| Compound | Space group | Theory | Remark | Formation enthalpy [eV/atom] |
|---|---|---|---|---|
| La2PdPt | Amm2, No. 38 | r²SCAN | - | -1.07 |
| SrSn2 | P-3m1, No. 164 | r²SCAN | - | -0.60 |
| YHf2Fe9 | R-3m | r²SCAN | - | -0.14 |
| Ga4PAs2Sb | P-4m2, No. 115 | r²SCAN | - | -0.38 |
| RuBrCl3 | C2/m | r2SCAN+rVV10 | - | -0.69 |
| BaAu3Sn | I4mm, No. 107 | r²SCAN | - | -0.58 |
| RuAu7 | Fm-3m, No. 225 | GGA-PBEsol | - | 0.22 |
| BiIn3Se6 | Pm, No. 6 | r2SCAN+D3(BJ)+SOC | - | -0.59 |
| CaGa6Al2 | Immm, No. 71 | r²SCAN | - | -0.13 |
| Sc2NbZn | P4/mmm, No. 123 | r²SCAN | - | -0.10 |
| LaTh5S6 | C2/m, No. 12 | r²SCAN | - | -2.10 |
| ScIr2Al | P4/mmm, No. 123 | r²SCAN | - | -1.07 |
| SrBiO2Cl | P21/m, No. 11 | r2SCAN+D4 | - | -2.27 |
| La2NpO6 | C2/m, No. 12 | r²SCAN | - | -3.51 |
| Zr2Cu2Ag2InAl | P-4m2, No. 115 | LDA | doubtful: it includes the strain energy of another functional's geometry | -0.23 |
| Hf3Te | Pm-3m, No. 221 | HSE | doubtful: it includes the strain energy of another functional's geometry | -0.16 |